| Formula | Theory | Remark | Mass density (ρ) [g/cm3] |
|---|---|---|---|
| glassy Ge34Te24Se42 (at.%) | r2SCAN+rVV10 | a learned potential made the glass | 4.65 |
| amorphous Sb31As13Se56 | r2SCAN+rVV10 | a learned potential made the glass | 5.07 |